We ran r2SCAN+U on TlRa2Cu2CmO7 (Pmm2) and found that its Tl 6s electron count per atom (filled states) is 0.9, its thallium 6s band centre (filled states only, valence band top at zero) is -5.54 eV, its Tl 6p electron count per atom (filled states) is 0.8, its thallium 6p band centre (filled states only, valence band top at zero) is -2.78 eV, its Cu 3d electron count per atom (filled states) is 9.3 and its copper 3d band centre (filled states only, valence band top at zero) is -4.52 eV.
When Cs3KMg2I8 (P-3m1) is calculated with r2SCAN+rVV10, the Cs 5p electron count per atom (filled states) is 6.0, the cesium 5p band centre (filled states only, valence band top at zero) is -7.37 eV, the K 3p electron count per atom (filled states) is 6.0, the potassium 3p band centre (filled states only, valence band top at zero) is -12.69 eV, the I 5p electron count per atom (filled states) is 5.7 and the iodine 5p band centre (filled states only, valence band top at zero) is -0.90 eV.
When NaAgRuF6 (P-31c) is calculated with r2SCAN meta-GGA, the Ag 4d electron count per atom (filled states) is 9.9, the silver 4d band centre (filled states only, valence band top at zero) is -1.65 eV, the Ru 4d electron count per atom (filled states) is 5.6, the ruthenium 4d band centre (filled states only, valence band top at zero) is -4.21 eV, the F 2p electron count per atom (filled states) is 5.6 and the fluorine 2p band centre (filled states only, valence band top at zero) is -5.14 eV.
We ran r2SCAN meta-GGA on CmZnAl3 (I4mm) and found that its Al 3p electron count per atom (filled states) is 2.3 and its centroid of the occupied Al 3p PDOS (EF = 0) is -3.64 eV.
When FeCoRuAl (F-43m) is calculated with r2SCAN meta-GGA, the Fe 3d electron count per atom (filled states) is 6.5, the centroid of the occupied Fe 3d PDOS (EF = 0) is -3.04 eV, the Co 3d electron count per atom (filled states) is 7.9, the centroid of the occupied Co 3d PDOS (EF = 0) is -1.92 eV, the Ru 4d electron count per atom (filled states) is 7.7 and the centroid of the occupied Ru 4d PDOS (EF = 0) is -2.40 eV.
We ran r2SCAN meta-GGA on CsHIF7 (P-1) and found that its F 2p electron count per atom (filled states) is 5.5 and its fluorine 2p band centre (filled states only, valence band top at zero) is -2.74 eV.
We ran r2SCAN+rVV10 on CsRbI2 (P4/mmm) and found that its Cs 5p electron count per atom (filled states) is 6.0, its cesium 5p band centre (filled states only, valence band top at zero) is -7.45 eV, its Rb 4p electron count per atom (filled states) is 6.0, its rubidium 4p band centre (filled states only, valence band top at zero) is -10.02 eV, its I 5p electron count per atom (filled states) is 5.7 and its iodine 5p band centre (filled states only, valence band top at zero) is -0.82 eV.
When YIn (Pnma) is calculated with r2SCAN meta-GGA, the Y 4d electron count per atom (filled states) is 2.1, the centroid of the occupied Y 4d PDOS (EF = 0) is -1.72 eV, the In 5s electron count per atom (filled states) is 1.1, the centroid of the occupied In 5s PDOS (EF = 0) is -5.76 eV, the In 5p electron count per atom (filled states) is 2.2 and the centroid of the occupied In 5p PDOS (EF = 0) is -2.14 eV.
We ran r2SCAN meta-GGA on SrPt2P2 (P4/nmm) and found that its Pt 5d electron count per atom (filled states) is 9.0, its centroid of the occupied Pt 5d PDOS (EF = 0) is -4.04 eV, its P 3p electron count per atom (filled states) is 3.8 and its centroid of the occupied P 3p PDOS (EF = 0) is -4.50 eV.
When CsNaTl2I4 (P2/m) is calculated with r2SCAN+rVV10, the Cs 5p electron count per atom (filled states) is 6.0, the cesium 5p band centre (filled states only, valence band top at zero) is -7.52 eV, the Tl 6s electron count per atom (filled states) is 2.0, the thallium 6s band centre (filled states only, valence band top at zero) is -4.09 eV, the Tl 6p electron count per atom (filled states) is 0.9 and the I 5p electron count per atom (filled states) is 5.5.
We ran r2SCAN meta-GGA on HfZrPdZn (P4mm) and found that its Zn 3d electron count per atom (filled states) is 9.9 and its centroid of the occupied Zn 3d PDOS (EF = 0) is -7.50 eV.
We ran r2SCAN meta-GGA on TiMo3Ga2C2 (P3m1) and found that its Ti 3d electron count per atom (filled states) is 2.9, its centroid of the occupied Ti 3d PDOS (EF = 0) is -2.77 eV, its Mo 4d electron count per atom (filled states) is 5.2, its centroid of the occupied Mo 4d PDOS (EF = 0) is -3.48 eV, its Ga 4s electron count per atom (filled states) is 1.1 and its centroid of the occupied Ga 4s PDOS (EF = 0) is -6.75 eV.